Task: estimate the r2SCAN meta-GGA result for the triclinic CuGd$_{3}$O$_{6}$(1$\bar{1}$0) surface in P$\bar{1}$ (top layer O, then O and O).
Answer: theoretical gap at face 0.85 eV